DFT results

| Compound | Symmetry | Method | Electronic density of states at the Fermi level N(EF) [per eV per atom] |
|---|---|---|---|
| Ru4AgGa5 | No. 123 | r2SCAN | 0.63 |
| MgTiPtZn | No. 216 | r2SCAN | 0.48 |
| Ca3Y4Se8 | No. 12 | r²SCAN+rVV10 | 0.24 |
| HfZrTiNi3PdAs4 | No. 6 | r2SCAN | 0.13 |
| BaCoGe2 | Cmcm | r2SCAN | 0.40 |
| SrAg4P2 | R-3m | r2SCAN | 0.068 |
| TaNb2Ir3 | No. 123 | r2SCAN | 0.73 |
| Sc12Ni6Si | Im-3 | r2SCAN | 1.17 |
| La2PdCuGe2 | No. 187 | r2SCAN | 0.36 |
| NiAu2Zn4 | No. 139 | r2SCAN | 0.36 |
| Sc2SnSe | No. 59 | r2SCAN | 0.26 |
| CaAu2InGa | No. 129 | r2SCAN | 0.39 |
| BaAgAuGa2 | No. 44 | r2SCAN | 0.34 |
| HfCoIn | No. 189 | r2SCAN | 0.69 |
| Ca6In5Ge | No. 65 | r2SCAN | 0.40 |
| Sc5SiO5 | No. 12 | r2SCAN | 0.18 |
| Ag3Te2 | P4mm | r²SCAN+rVV10 | 0.43 |
| CrB-type CaSi | No. 63 | r2SCAN | 0.37 |
| Ag2MgGaS4 | I-4 | r2SCAN | 0.75 |
| La3Pd2Sn3 | No. 63 | r2SCAN | 0.39 |
| Ca6AgAu3 | No. 11 | r2SCAN | 0.66 |
| Mg9InGa2 | No. 123 | r2SCAN | 0.39 |
| ZrTaAl2 | Pnma | r2SCAN | 0.41 |
| YNiIn4 | Cmcm | r2SCAN | 0.30 |